r2SCAN+rVV10 run on CH₅B₉Br₅Cs (P4/nmm, #129) finished: u_rms,∥c(Cs, 298 K) = 0.194 Å, rms displacement of Cs perpendicular to c at 298 K = 0.221 Å, u_rms,∥c(B, 298 K) = 0.154 Å, rms displacement of B perpendicular to c at 298 K = 0.155 Å, u_rms,∥c(C, 298 K) = 0.140 Å, rms displacement of C perpendicular to c at 298 K = 0.184 Å
r²SCAN run on Cr2CoRu (Pmmm) finished: zz component of the Co electric-field-gradient tensor in its principal axis system = 1.93 ×10²¹ V/m², EFG asymmetry parameter η at the Co site = 0.12, Co NQCC (absolute value) = 19.6 MHz, Co NQR frequency ν_NQR (highest line) = 4.20 MHz, zz component of the Ru electric-field-gradient tensor in its principal axis system = -2.82 ×10²¹ V/m², EFG asymmetry parameter η at the Ru site = 0.34
r2SCAN with HSE06 band edges run on La₂SnS₅ (Pbam, #55), fluorine atom occupying a sulfur lattice site, Wyckoff 2d, x = 0, y = 0.5, z = 0.5, most favourable chemical potentials for this defect finished: charge-state +1 formation energy (EF at the VB maximum) = -0.12 eV, charge-state 0 formation energy (EF at the VB maximum) = 0.47 eV
HSE06 run on Ba₃N (Cmme, #67) finished: lowest Γ-point phonon frequency excluding acoustic modes (imaginary reported as negative) = -39.68 cm-1